r2SCAN gives orthorhombic CuY<sub>3</sub>Ge<sub>2</sub> (Pnma) a formation enthalpy of -0.8 eV/atom.
LDA+SOC predicts that tetragonal PbMgCs<sub>2</sub>S<sub>4</sub> (I-42m) has a formation enthalpy of -1.0 eV/atom.
r2SCAN gives AlPt2Zn2Ga2 (R-3m) a formation enthalpy of -0.5 eV/atom.
r2SCAN predicts that orthorhombic In<sub>5</sub>MgLa<sub>6</sub> (Cmmm) has a formation enthalpy of -0.6 eV/atom.
HSE06 predicts that cubic MoWTa<sub>2</sub> (Fm-3m) has a formation enthalpy of -0.1 eV/atom.
r2SCAN predicts that hexagonal In<sub>2</sub>Y (P6/mmm) has a formation enthalpy of -0.5 eV/atom.
SCAN gives hexagonal Ga<sub>2</sub>Pt<sub>3</sub>Sr (P6/mmm) a formation enthalpy of -1.0 eV/atom.
r2SCAN predicts that orthorhombic AlPt<sub>2</sub>Sr<sub>2</sub> (Fdd2) has a formation enthalpy of -1.0 eV/atom.
r2SCAN gives trigonal Sc<sub>2</sub>O<sub>2</sub>S (scandium oxysulfide) (P-3m1) a formation enthalpy of -3.3 eV/atom. As measured, Sc2O2S (hexagonal, P63/mmc) has a formation enthalpy of -1828 kJ/mol (298 K).
rVV10 gives orthorhombic Mo<sub>2</sub>TiWTe<sub>8</sub> (Pmm2) a formation enthalpy of -0.2 eV/atom.
r2SCAN gives Ni4AuIn (C2/m) a formation enthalpy of 0.0 eV/atom.
revPBE gives apatite calcium fluoride phosphate a formation enthalpy of -2.8 eV/atom. Experimentally, Ca5(PO4)3F (P63/m) has a formation enthalpy of -13744 kJ/mol for Ca10(PO4)6F2 (apatite, 298.15 K).
r2SCAN predicts that hexagonal SnNi (P6/mmm) has a formation enthalpy of -0.2 eV/atom. In the lab, SnNi (phase not stated) shows a formation enthalpy of -62.7 kJ/mol, or -0.325 eV/atom (298 K).
r2SCAN gives orthorhombic InB<sub>4</sub>O<sub>7</sub> (Pmn2<sub>1</sub>) a formation enthalpy of -2.3 eV/atom.
r2SCAN predicts that rhombohedral IrCaF<sub>6</sub> (R-3) has a formation enthalpy of -2.6 eV/atom.
r²SCAN+U+rVV10 gives CuC2H3PO3·H2O (P21/c) a formation enthalpy of -0.9 eV/atom.